Computed values

HSE12s gives V2MoIr [P4/mmm] a unit cell volume (Z = 1) of 54.63 Å³ and a volume per atom of 13.66 Å³.